Computed values

With HSE06+D3(BJ), we obtain for Sb<sub>2</sub>Sc<sub>2</sub>Se<sub>3</sub>STe<sub>2</sub> (Cm, no. 8) a unit cell volume of 514.4 Å³ and a number of formula units Z of 2.
With r²SCAN, we obtain for La<sub>7</sub>Ga<sub>3</sub> (P6<sub>3</sub>mc, no. 186) a cell volume V (20 atoms) of 656.6 Å³.
Calculations on NdCuOTe (P4/nmm, no. 129) with r²SCAN yield a unit-cell volume of 158.6 Å³ and a number of formula units Z of 2.
Calculations on UNi2B2 (I4/mmm) with r²SCAN yield a unit cell volume (Z = 2) of 119.7 Å³.
Calculations on iron tetrafluoride (I4/mmm, no. 139) with r²SCAN yield a unit cell volume (10 atoms) of 122.0 Å³.
With PET-OMAD-S+D3(BJ) (machine-learned potential), we obtain for lanthanum copper oxyselenide (P4/nmm, no. 129) (remark: doubtful: it relaxed to a cell whose proportions differ from the given one's by over 8%) a volume of the conventional unit cell (8 atoms) of 132.4 Å³.
Calculations on Cs6PtS2 (P-62m) with r2SCAN+rVV10 yield a unit cell volume of 348.6 Å³ and a number of formula units Z of 1.
Calculations on LaCo<sub>2</sub>GeP (I4mm, no. 107) with r²SCAN yield a unit cell volume (10 atoms) of 163.2 Å³ and a volume per atom of 16.32 Å³.